rhombohedral YOF(0001) on top of orthorhombic Ag$_{3}$PS$_{4}$(010)
functional: r2SCAN+rVV10 with HSE06 band edges
valence offset (film less substrate): -1.51 eV
conduction offset (film less substrate): 2.85 eV

tetragonal AgInS$_{2}$(101) on top of tetragonal ZnGeAs$_{2}$(101), fit 2
functional: r2SCAN+rVV10 with dielectric-dependent hybrid r2SCAN band edges
remark: this method missed its lab check
valence offset (film less substrate): -0.65 eV

tetragonal SnO$_{2}$(110) on top of hexagonal GaN(10-10)
functional: r2SCAN+rVV10 with HSE06 band edges
valence offset (film less substrate): -1.57 eV
conduction offset (film less substrate): -1.92 eV

P-4m2 HgCdTe2(100) [zincblende (110)] on I-42m Zr3GeO8(101)
functional: r2SCAN+rVV10 with HSE06 band edges
valence offset (film less substrate): 2.91 eV
conduction offset (film less substrate): -2.37 eV

I-42d AgGaTe2(101) on I-42d CdSnAs2(101), fit 2
functional: r2SCAN+rVV10 with HSE06 band edges
remark: this method missed its lab check
valence offset (film less substrate): -0.33 eV
conduction offset (film less substrate): 0.53 eV

F-43m LiZnP(110) on Fm-3m SrF2(110)
functional: r2SCAN+rVV10 with HSE06 band edges
valence offset (film less substrate): 6.52 eV
conduction offset (film less substrate): -0.69 eV

R-3m RbNdO2(10-14) on F-43m CdTe(110)
functional: r2SCAN+rVV10 with HSE06 band edges
remark: 4f levels left out
valence offset (film less substrate): -1.14 eV
conduction offset (film less substrate): 2.36 eV

orthorhombic MoO$_{3}$(100) on top of cubic Ho$_{2}$O$_{3}$(100)
functional: r2SCAN+rVV10 with HSE06 band edges
remark: 4f levels left out
valence offset (film less substrate): -0.04 eV
conduction offset (film less substrate): -2.38 eV

tetragonal AgGaSe$_{2}$(101) on top of cubic InP(110)
functional: r2SCAN+rVV10 with HSE06 band edges
valence offset (film less substrate): 0.0665 eV
conduction offset (film less substrate): 0.0732 eV

tetragonal AgInSe$_{2}$(101) on top of tetragonal CdSnAs$_{2}$(101), fit 2
functional: r2SCAN+rVV10 with HSE06 band edges
remark: this method missed its lab check
valence offset (film less substrate): -0.92 eV
conduction offset (film less substrate): -0.22 eV

cubic Ag$_{3}$PO$_{4}$(110) on top of cubic LiZnN(110)
functional: r2SCAN+rVV10 with HSE06 band edges
valence offset (film less substrate): -1.05 eV
conduction offset (film less substrate): -1.18 eV

hexagonal BN(0001) on top of cubic Ca$_{3}$SnO(110)
functional: r2SCAN+rVV10 with HSE06 band edges
valence offset (film less substrate): -5.37 eV
conduction offset (film less substrate): -0.10 eV

R-3m BaNiF6(11-20) on Cmcm CsCuO(110)
functional: r2SCAN+rVV10 with HSE06 band edges
valence offset (film less substrate): -3.15 eV
conduction offset (film less substrate): -1.36 eV

orthorhombic SrZrO$_{3}$(010) on top of cubic MgRh$_{2}$O$_{4}$(100)
functional: r2SCAN+rVV10 with HSE06 band edges
valence offset (film less substrate): -1.07 eV
conduction offset (film less substrate): 1.12 eV

cubic ZnSe(110) on top of tetragonal CdZnTe$_{2}$(100) [zincblende (110)]
functional: r2SCAN+rVV10 with HSE06 band edges
valence offset (film less substrate): -0.864 eV
conduction offset (film less substrate): -0.0518 eV

tetragonal Ga$_{2}$AsP(100) [zincblende (110)] on top of cubic AgBr(100)
functional: r2SCAN+rVV10 with HSE06 band edges
valence offset (film less substrate): 1.00 eV
conduction offset (film less substrate): 0.81 eV

Cmc21 Mg2PN3(100) on P42/mnm TiO2(100)
functional: r2SCAN+rVV10 with HSE06 band edges
valence offset (film less substrate): 2.14 eV
conduction offset (film less substrate): 3.91 eV

tetragonal Cu$_{2}$CdGeTe$_{4}$(001) on top of cubic Si(100)
functional: r2SCAN+rVV10 with HSE06 band edges
valence offset (film less substrate): 0.45 eV
conduction offset (film less substrate): -0.14 eV

cubic Xe(110) on top of tetragonal AgInSe$_{2}$(110)
functional: r2SCAN+rVV10 with HSE06 band edges
valence offset (film less substrate): -2.46 eV
conduction offset (film less substrate): 3.63 eV

C2/m MgV2O6(001) on F-43m InP(110)
functional: r2SCAN+rVV10 with HSE06 band edges
valence offset (film less substrate): -2.05 eV
conduction offset (film less substrate): 0.547 eV

cubic LaN(100) on top of cubic PbSe(100)
functional: r2SCAN+rVV10 with HSE06 band edges
valence offset (film less substrate): -0.56 eV

cubic GaP(100) on top of monoclinic InGa$_{3}$N$_{4}$(010) [wurtzite (11-20)]
functional: r2SCAN+rVV10 with HSE06 band edges
valence offset (film less substrate): 0.60 eV
conduction offset (film less substrate): 0.63 eV

cubic KCl(100) on top of cubic CsPbCl$_{3}$(100)
functional: r2SCAN+rVV10 with HSE06 band edges
valence offset (film less substrate): -2.58 eV
conduction offset (film less substrate): 2.46 eV

cubic AlP(111)A on top of rhombohedral Ca$_{2}$AsI(0001)
functional: r2SCAN+rVV10 with HSE06 band edges
valence offset (film less substrate): -1.04 eV
conduction offset (film less substrate): -0.88 eV

R-3m GaGeTe(0001) on P63mc CdS(10-10)
functional: r2SCAN+rVV10 with HSE06 band edges
valence offset (film less substrate): 1.28 eV
conduction offset (film less substrate): -0.112 eV

cubic FeSi(110) on top of cubic Mg$_{2}$Ge(110)
functional: r2SCAN+rVV10 with HSE06 band edges
valence offset (film less substrate): -0.21 eV
conduction offset (film less substrate): 0.82 eV

hexagonal WSe$_{2}$(0001) on top of orthorhombic Zn$_{2}$PN$_{3}$(100)
functional: r2SCAN+rVV10 with HSE06 band edges
valence offset (film less substrate): 0.712 eV
conduction offset (film less substrate): -2.08 eV

I-42d CuGaSe2(110) on I-42d ZnGeAs2(110)
functional: r2SCAN+rVV10
remark: not checked against measurements
valence offset (film less substrate): -0.07 eV
conduction offset (film less substrate): -0.09 eV

Fm-3m MgO(100) on P-6m2 InSe(0001)
functional: r2SCAN+rVV10 with HSE06 band edges
valence offset (film less substrate): -0.54 eV
conduction offset (film less substrate): 5.05 eV

cubic InAs(110) on top of cubic InP(110)
functional: r2SCAN+rVV10 with dielectric-dependent hybrid r2SCAN band edges
valence offset (film less substrate): 0.48 eV

monoclinic Al$_{2}$O$_{3}$(100) on top of monoclinic AlNbO$_{4}$(001)
functional: r2SCAN+rVV10 with HSE06 band edges
valence offset (film less substrate): 0.126 eV
conduction offset (film less substrate): 1.65 eV

cubic InAs(110) on top of TiO$_{2}$(110) (P4$_{2}$/mnm)
functional: r2SCAN+rVV10 with HSE06 band edges
valence offset (film less substrate): 1.92 eV
conduction offset (film less substrate): -1.16 eV